Calculated properties

Cu5Zn6 (space group Immm, no. 71) | r2SCAN | E_form -0.08 eV per atom
Co2Cu2Ru3 (space group C2/m, no. 12) | MS1 | magnetic moment 0.53 μB per atom